First-principles data

[r2SCAN+rVV10] Ca₃Ge₄S₇ in #146: formation energy = -1.1 eV atom⁻¹
[r²SCAN] HfTiW in #74: formation energy = 0.0 eV atom⁻¹
[LDA] ordered In₀.₇₅Al₀.₂₅P in #160 (remark: doubtful: it includes the strain energy of another functional's geometry): formation energy = -0.3 eV atom⁻¹
[PBEsol] Hf5Zn4Al in P4/mmm: formation energy = -0.2 eV atom⁻¹
[PBEsol] Al₂AuLaPt in #129: formation energy = -0.9 eV atom⁻¹
[MACE-MPA-0 (machine-learned potential)] hafnium disulfide (HfS₂) in #14: formation energy = -1.5 eV atom⁻¹
[PBEsol] AuBa₂BrO₂ in #166: formation energy = -2.0 eV atom⁻¹
[r2SCAN+rVV10] BiMnRhSe₄ in #74: formation energy = -0.5 eV atom⁻¹
[r²SCAN] Mo₈TaW₃ in #71: formation energy = -0.1 eV atom⁻¹
[vdW-DF-C09] BaO₆PRh in #163 (remark: doubtful: it includes the strain energy of another functional's geometry): formation energy = -1.9 eV atom⁻¹
[vdW-DF] Ge₄MoSi₄Ti₂W in #21 (remark: doubtful: it includes the strain energy of another functional's geometry): formation energy = 0.0 eV atom⁻¹
[r²SCAN] K₃LaO₇Si₂ in #194: formation energy = -2.9 eV atom⁻¹
[r²SCAN] K2Cd(CN)4 in Fd-3m: formation energy = -0.1 eV atom⁻¹
[r2SCAN+U] W2O5 in Cmmm: formation energy = -2.1 eV atom⁻¹ [experiment: W2O5 (phase not stated): formation enthalpy = -2.093 eV/atom (298 K)]
[HSE06] GeN₈Si₃Sn₂ in #9: formation energy = -0.5 eV atom⁻¹
[r²SCAN] AlAu₆Zn₅ in #12: formation energy = -0.2 eV atom⁻¹
[r²SCAN] CdMg₂Se₂Te₄Zn₃ in #5: formation energy = -0.8 eV atom⁻¹
[PBEsol] BeZnTe2 in Pna21: formation energy = -0.4 eV atom⁻¹
[r2SCAN+D3(BJ)] C₆H₂Cl₂N₂O in #19: formation energy = 0.0 eV atom⁻¹
[LDA] CdO₃Zn₂ in #186 (remark: doubtful: it includes the strain energy of another functional's geometry): formation energy = -1.6 eV atom⁻¹
[vdW-DF-cx] In2B4PSb5 in P3m1 (remark: doubtful: it includes the strain energy of another functional's geometry): formation energy = 0.3 eV atom⁻¹
[r2SCAN+U] CaFeLaO₆Sn in #4: formation energy = -2.7 eV atom⁻¹
[LDA] AuNi₂Zn in #123: formation energy = -0.1 eV atom⁻¹
[r²SCAN] Zr2Zn3In3 in Pmmm: formation energy = -0.4 eV atom⁻¹